DFT results

Crystal & Space group & Method & Result \\
\hline
Ta2Co4O9 & P-3c1, trigonal & r²SCAN+U shifted to the HSE06 gap & refractive index at long wavelengths 2.11; electronic permittivity 4.46; refractive index at 589 nm 2.17; birefringence at long wavelengths 0.081; birefringence at 589 nm 0.089; Abbe number 28 \\
In2PdLi3O6 & C2/m, monoclinic & r²SCAN shifted to the HSE06 gap & refractive index at long wavelengths 2.15; electronic permittivity 4.60; refractive index at 589 nm 2.35; birefringence at long wavelengths 0.108; birefringence at 589 nm 0.185; onset of direct absorption at 1 per μm 2.07 eV \\
SnN2F4 & P-1, triclinic & r²SCAN+rVV10 shifted to the HSE06 gap & refractive index at long wavelengths 1.44; electronic permittivity 2.09; refractive index at 589 nm 1.45; birefringence at long wavelengths 0.124; birefringence at 589 nm 0.129; Abbe number 70 \\
MoUSrO6 & C2/c, monoclinic & r²SCAN+U shifted to the HSE06 gap & refractive index at long wavelengths 2.14; electronic permittivity 4.59; refractive index at 589 nm 2.31; birefringence at long wavelengths 0.319; birefringence at 589 nm 0.567; onset of direct absorption at 1 per μm 1.97 eV \\